Calculated properties

When AlCsSeS (space group Ama2, No. 40) is calculated with TM, the cell volume is 557.2 Å³ and the number of atoms in the cell is 16.
We ran LAK on SrNaP (space group P-62m, No. 189) and found that its cell volume is 228.2 Å³ and its number of atoms in the cell is 9.
We ran r2SCAN on Ti3MnN (space group Cmcm) and found that its cell volume is 273.8 Å³ and its number of formula units Z is 4.
When V5Pt (space group C2/m) is calculated with PET-OMat-S (machine-learned potential), the cell volume (Z = 2) is 164.0 Å³.
We ran r2SCAN on LuNaO₂ (space group I4₁/amd, No. 141) and found that its cell volume is 204.0 Å³ and its number of formula units Z is 4.
We ran EAM (force field) on MoW (space group R3, No. 146) and found that its cell volume (hexagonal axes) is 397.2 Å³ and its number of formula units Z is 12.
We ran r2SCAN+SOC on V₂ZrC (space group Cmcm, No. 63) and found that its cell volume (Z = 4) is 205.2 Å³.
When BiMg₄SbP₂O₁₂ (space group Amm2, No. 38) is calculated with HSE06, the cell volume is 489.2 Å³ and the number of atoms in the cell is 40.
We ran r2SCAN on Ge2AsSe (space group R-3m) and found that its cell volume (hexagonal axes, 12 atoms) is 245.8 Å³ and its volume per atom is 20.48 Å³.
We ran PBEsol on dhcp La and found that its cell volume is 135.6 Å³ and its number of atoms in the cell is 4.
We ran HSE06 on Sn₂GeS₃ (space group Cm, No. 8) and found that its cell volume is 289.4 Å³, its number of atoms in the cell is 12 and its volume per atom is 24.11 Å³.
We ran r2SCAN on Pd₂ThGe₂ (space group I4/mmm, No. 139) and found that its cell volume is 189.4 Å³ and its number of formula units Z is 2.
When NbHfSi (space group Ima2, No. 46) is calculated with BEEF-vdW, the cell volume (Z = 4) is 209.2 Å³ and the volume per atom is 17.43 Å³.
We ran PET-OMat-S (machine-learned potential) on rutile-type TaO₂ and found that its cell volume (6 atoms) is 71.68 Å³ and its volume per atom is 11.95 Å³.
When Y2Cu2S5 (space group P42/m) is calculated with PET-OMat-S (machine-learned potential), the cell volume (Z = 2) is 364.4 Å³ and the volume per atom is 20.24 Å³.
When CoFe₃ (space group Pmmn, No. 59) is calculated with PBEsol (remark: doubtful), the cell volume is 79.67 Å³ and the number of formula units Z is 2.